HSE run on Na2YLiI5Br in P1 finished: lowest zone-center optical phonon frequency (negative if imaginary) = 30.78 cm^-1
r²SCAN run on barium indium gallium oxide (Ba2InGaO5) in Imma finished: bulk modulus B_0 = 111 GPa